First-principles data

GdFeC2 (Amm2) was studied in r2SCAN meta-GGA, where its maximum integrated spin magnetization within an atomic sphere equals 6.96 μ_B.
Ga substituting for Al (6-fold site) in Y3Ag2Al7 (C2/m) (1 in 21) was studied in r2SCAN meta-GGA, where its electronic DOS in a window of about ±0.4 eV centered on the Fermi energy equals 0.335 states/eV per atom.
Within r2SCAN meta-GGA, CaAlO(BO3) (Ccc2) (at 300 K) is found to have a cubic anharmonic force as a percentage of the harmonic force at classical thermal displacements of 14, a 100 × τ_4ph⁻¹/τ_total⁻¹ for heat-carrying modes of 13 and a percent of lattice heat conduction due to interband phonon tunneling of 13.
Within DFT (PBEsol), MgCdHgMnO4 (Cm) (on the lattice of MgCdHgZnO4) is found to have a magnetic moment per atom of 0.54 μB per atom.
YNbGe (P4/nmm) was studied in r2SCAN meta-GGA, where its on-site magnetic moment m_Y equals 0.23 μ_B and its on-site magnetic moment m_Nb equals 0.07 μ_B.
K2SrSiO4 (I-42m) was studied in DFT (PBEsol) (remark: doubtful), where its hole effective mass (harmonic mean over directions) equals 2.595 m_0.
Cs2NaAs3O9 (P2_1/c) was studied in r2SCAN meta-GGA, where its electronic part of the relative permittivity at the r²SCAN level equals 2.63.
Ba2MgPt4Sn3 (P-4m2) was studied in r2SCAN meta-GGA, where its spectral reflectance R(λ) at 450 nm equals 38 %, its spectral reflectance R(λ) at 550 nm equals 56 %, its spectral reflectance R(λ) at 633 nm equals 58 % and its spectral reflectance R(λ) at 650 nm equals 58 %.
TiCuSn2 (P4/nmm) was studied in r2SCAN meta-GGA, where its free-carrier plasma energy without interband screening equals 3.78 eV, its unscreened plasma energy (minimum over polarisation directions) equals 3.10 eV, its energy of the lowest-lying plasmon equals 15.00 eV, its solar-weighted absorptance of an optically thick sample equals 42 %, its T_lum (film thickness 10 nm) equals 17 % and its hyperbolic window width equals 0.00 eV.
Within r2SCAN meta-GGA, Ti3Fe5Co4Si4 (Fm-3m) is found to have a volumetric mass density of 7.04 g/cm3, an energy relative to competing phases of 53 meV per atom, an E_coh of 5.17 eV/atom and a N(E_F) of 0.31 per eV per atom.
wurtzite zinc oxide was studied in r2SCAN meta-GGA, where its volumetric mass density equals 5.70 g/cm3, its energy relative to competing phases equals -968 meV per atom and its E_coh equals 3.77 eV/atom. Experimentally, it has a density of 5.606 g/cm³ (zincite) and a cohesive energy of 3.78 eV per atom.
Within HSE06 + SOC, free carriers (electrons) in ZnAlAsSe (R3m) is found to have a highest power factor normalised by the relaxation time at 300 K with a Seebeck coefficient of magnitude no less than 100 microvolts per K of 1.5 ×10¹⁰ W/(m K² s) and a highest power factor normalised by the relaxation time at 600 K with a Seebeck coefficient of magnitude no less than 100 microvolts per K of 19 ×10¹⁰ W/(m K² s).
Within r2SCAN meta-GGA, NiAu2Sn4 (C2/m) is found to have an elastic constant C11 of 162 GPa, an elastic constant C12 of 50.6 GPa, an elastic constant C13 of 51.8 GPa, an elastic constant C22 of 122 GPa, an elastic constant C23 of 75.9 GPa and an elastic constant C33 of 118 GPa.
Within r2SCAN+rVV10, CrOBrCl3 (P1) is found to have an E_f of -0.89 eV/atom.
Within r2SCAN+rVV10, amorphous Zr0.4Bi0.34Te0.26O1.83 (remark: a learned potential made the glass) is found to have a Cahill-Watson-Pohl minimum thermal conductivity at T = 300 K of 0.62 W/m-K, a Cahill–Pohl κ_min in the high-temperature limit of 0.66 W/m-K, a longitudinal sound velocity v_l of 3.46 km s⁻¹ and a shear wave velocity of 1.98 km s⁻¹.
Within r2SCAN meta-GGA, Y6AsSb5 (C2/m) is found to have a cell length a of 7.532 Å, a length of lattice vector b of 13.03 Å, a unit-cell parameter c of 7.528 Å, a volumetric mass density of 5.801 g/cm3, an average distance from each atom to its closest neighbor of 3.021 Å and an angle β between the conventional lattice vectors a and c of 109.5 °.
europium(II) bromide (EuBr2) (P4/n) was studied in r2SCAN+rVV10, where its √⟨u²⟩ per Cartesian component for Eu at 0 K equals 0.042 Å and its √⟨u²⟩ per Cartesian component for Br at 0 K equals 0.050 Å.
Within r2SCAN+rVV10, InSe3 (P1) is found to have an E_f of -0.30 eV/atom.
Within r2SCAN meta-GGA, V2WMn (P4/mmm) is found to have a magnetic moment per atom of 0.00 μB per atom.
La6CoIn2C (R-3) was studied in r2SCAN meta-GGA, where its ⟨q_Bader⟩(La) equals 1.20 e, its ⟨q_Bader⟩(Co) equals -1.42 e, its ⟨q_Bader⟩(In) equals -1.92 e and its ⟨q_Bader⟩(C) equals -1.93 e.
Y6WO12 (R-3) (+3% biaxial strain in the (11-20) plane, other dimensions held) was studied in HSE06 hybrid DFT, where its calculated band gap equals 4.68 eV.
Within r2SCAN+rVV10, C22H19NOSe (P1) is found to have a modulus of rigidity (G) of 3.8 GPa, a Young's modulus (Y) of 10.2 GPa, a ν of 0.35, a volumetric mass density of 1.49 g/cm3, a bulk modulus of elasticity of 10.9 GPa and an A_U of 1.3.
Within r2SCAN meta-GGA, Sc4RhCu2Al (R-3m) is found to have a free-carrier plasma energy without interband screening of 3.77 eV, an unscreened plasma energy (minimum over polarisation directions) of 3.03 eV, an energy of the lowest-lying plasmon of 13.18 eV, a localised surface plasmon Q factor (−ε_1/ε_2) for 633 nm light of 0.12, a solar-weighted absorptance of an optically thick sample of 43 % and a T_lum (film thickness 10 nm) of 35 %.
YIrBi (P-62m) was studied in r2SCAN meta-GGA, where its EFG tensor eigenvalue V_zz for Y equals -3.61 ×10²¹ V/m², its quadrupole asymmetry parameter for yttrium equals 0.76, its EFG tensor eigenvalue V_zz for Bi equals 17.6 ×10²¹ V/m², its quadrupole asymmetry parameter for bismuth equals 0.85, its magnitude of the Bi quadrupole coupling constant equals 179 MHz and its highest zero-field quadrupole resonance frequency of the Bi nuclei equals 28.0 MHz.
Within HSE06 hybrid DFT, LaZnF5 (C2/c) is found to have a calculated band gap of 7.56 eV.
Cu2CoSnSe4 (I-42m) was studied in r2SCAN shifted to the HSE06 gap, where its calculated absorption onset energy minus bandgap equals 0.04 eV, its optical absorption edge at 10 μm⁻¹ (direct transitions only) equals 1.37 eV, its coefficient of direct absorption for 589 nm light equals 32 per μm and its maximum theoretical PV efficiency for a 0.5-micrometer-thick absorber (direct absorption only) equals 30.7 %.
Within r2SCAN + SOC, 1T-zirconium disulfide is found to have a spin-orbit-induced spin splitting in the valence band of 0.00 meV, a spin-splitting coefficient α_VB of 0.00 eV Å, a SOC-induced conduction-band spin splitting of 0.00 meV and a linear spin-splitting coefficient of the conduction band of 0.00 eV Å.
A Ge_{As} center in Ti2Rh2SbAs (Pm) (1a (0.25, 0, 0.24)) was studied in HSE06 hybrid DFT, where its E(0/-1) - E_VBM equals 0.02 eV and its E_CBM - E(0/-1) equals 1.48 eV.
Sc2Ag4Cu2B (I4/mmm) (on the lattice of Sc2Rh4Cu2B) was studied in DFT (PBEsol), where its electronic DOS in a window of about ±0.2 eV centered on the Fermi energy equals 0.666 states/eV per atom.
rock-salt strontium selenide was studied in AMSET without the carriers' screening of phonons (r2SCAN's bands fitted to HSE06's, with spin-orbit coupling), where its hole mobility at 600 K (AMSET) equals 6 cm²/Vs, its (S²σ)_max for hole doping (AMSET, T = 600 K) equals 4.0 μW/(cm K²), its Seebeck coefficient calculated with AMSET at 600 K and a hole concentration of 10¹⁹ cm⁻³ equals 391 μV/K, its maximum p-type thermoelectric figure of merit at 600 K (assumed κ_L) equals 0.20, its μ_h (AMSET, 600 K, second-best axis) equals 6 cm²/Vs and its polar optical phonon scattering rate of holes in the pure crystal at 600 K equals 373.2 per ps.
Within r2SCAN meta-GGA, Co2Pt2Cu3 (C2/m) ((001) biaxial strain, ε = -0.75%) is found to have a magnetic moment per atom of 0.62 μB per atom.
Within r2SCAN+rVV10, CsTlHgCl4 (P2_1/m) is found to have an EFG tensor eigenvalue V_zz for Cs of -1.27 ×10²¹ V/m², a quadrupole asymmetry parameter for cesium of 0.73, a magnitude of the Cs quadrupole coupling constant of 0.105 MHz, a highest zero-field quadrupole resonance frequency of the Cs nuclei of 0.021 MHz, an EFG tensor eigenvalue V_zz for Tl of -8.83 ×10²¹ V/m² and a quadrupole asymmetry parameter for thallium of 0.29.